formula, symmetry, method, remark, "energy of mixing ΔE_mix (reference states: Cd4SSeTe2 and Hg4SSeTe2, both in space group P-42m) [meV/atom]"
CdHg3SSeTe2, Cm, TPSS, doubtful: it includes the strain energy of another functional's geometry, 2.324